DFT results

GaSb, doped with 10^20.1 cm⁻³ Zn, grown at 500 °C with anion share 0.7 by HSE (33% exact exchange) defect energies in mass action -> log10 of the free hole concentration p in cm⁻³ 20.10, log₁₀ of the solubility C$_{sol}$ in cm⁻³ 20.38, supersaturation (μ − μ$_{sat}$) -0.157 eV
BaPd$_{2}$As$_{2}$ in No. 12 by r²SCAN -> ρ 7.77 g/cm^3, atomisation energy per atom 4.02 eV atom⁻¹, N(E$_{F}$) 0.45 per eV per atom
Sn$_{2}$ZnO$_{3}$ in No. 11, free-standing 2D crystal, number of layers: 1 by r2SCAN+D3(BJ) (remark: doubtful: it relaxed to a cell whose proportions differ from the given one's by over 8%) -> cleavage energy 0.34 J/m²
zinc-blende GaSb, at 0.5 GPa by GGA-PBEsol -> compression modulus 54 GPa [expt.: GaSb (zincblende, F-43m) at ambient pressure: bulk modulus = 56 GPa]
La$_{3}$Ni$_{2}$Si$_{2}$B$_{12}$ in No. 139 by r²SCAN -> ρ 5.37 g/cm^3, E$_{compound}$ − E$_{competing}$ phases 20 meV per atom, atomisation energy per atom 6.16 eV atom⁻¹, N(E$_{F}$) 0.22 per eV per atom
(HCl)(AsCl4)(Cl2)Cl in P-1 by r2SCAN+rVV10 -> net spin moment 0.00 μB/atom
Fe2PtCu in P4/mmm by r²SCAN -> net spin moment 1.59 μB/atom
Si$_{3}$Cl$_{4}$F$_{6}$ in No. 2 by HSE -> calculated bandgap energy 3.15 eV
MgO in Fm-3m, +2% biaxial strain in the (111) plane by PBE+D3(BJ) -> ΔE vs. the undeformed cell 8.701 meV per atom, average in-plane normal stress (+ tensile, − compressive) 7.261 GPa
Hg$_{3}$Ge in No. 166 by r2SCAN+rVV10, for the best-conducting or the mean polarisation -> ħω_p of the lowest plasmon (most conductive polarisation or polarisation average) 10.83 eV
CaAg$_{2}$Al$_{3}$ in No. 191 by r2SCAN, from the optical spectrum -> ω$_{p}$,intra 5.46 eV
Rb2InCrCl6 in P21/c by r2SCAN+U -> atomic volume 29.2 Å³ per atom
Ca$_{2}$PN$_{3}$ in No. 64 by r2SCAN+rVV10 -> ρ 3.41 g/cm^3, E$_{compound}$ − E$_{competing}$ phases -238 meV per atom, atomisation energy per atom 5.12 eV atom⁻¹
Sr$_{2}$YTaO$_{6}$ in No. 14 by r²SCAN -> E$_{ST}$ (electron) 0.22 eV, depth of the electron polaron state below the conduction band minimum 1.04 eV, E$_{CBM}$ − E$_{level}$ for an electron self-trapped on tantalum 1.04 eV
α-ThSi2-type LaSi2 in I41/amd, no spin by r²SCAN -> modulus of elasticity in shear 42 GPa, Young's modulus (Y) 108 GPa
C15 ZrZn$_{2}$ in No. 227, -1% axial strain in the [001] direction by WC -> density of states N(E) averaged over approximately E$_{F}$ ± 0.2 eV 1.226 states/eV per atom